Calculations on MoTcP2 in Pmn21 with r2SCAN yield a net moment of 0.00 μB per atom.
With r2SCAN+rVV10, we obtain for Na₂ThSe₃ in #12 a net moment of 0.00 μB per atom.
Calculations on TaCoRh in #194 with r2SCAN yield a net moment of 0.00 μB per atom.
Calculations on Sr₂Ag₂Hg₂Nb₃O₁₀ in #65 with r2SCAN+rVV10 yield a net moment of 0.00 μB per atom.
With PBEsol, we obtain for iridium(IV) fluoride in #43 (at 7.5 GPa) a net moment of 0.20 μB per atom.
Calculations on Cr₃GaC in #221 with r2SCAN yield a net moment of 1.48 μB per atom.
With r2SCAN, we obtain for CrPd₆Pt in #123 a net moment of 0.00 μB per atom.
Calculations on UFeS₃ in #63 (+2.4% [001] uniaxial strain, lateral dimensions fixed) with r2SCAN (remark: doubtful: it relaxed to a cell whose proportions differ from the given one's by over 8%) yield a net moment of 1.20 μB per atom.